First-principles data

According to rSCAN, GeC (P42/mnm, tetragonal) has a unit cell volume (8 atoms) of 99.79 Å³. According to PBEsol, Sr2CdSi (Amm2, orthorhombic) has a unit cell volume (8 atoms) of 245.3 Å³ and a volume per atom of 30.67 Å³. At the PET-OMAD-S (machine-learned potential) level, K2Au2ICl3 (Cm) shows a unit cell volume of 562.3 Å³ and a number of formula units Z of 2. At the r2SCAN level, MgLu2SiO6 (R-3) shows a unit cell volume (hexagonal axes) of 302.4 Å³, a number of formula units Z of 3 and a volume per atom of 10.08 Å³.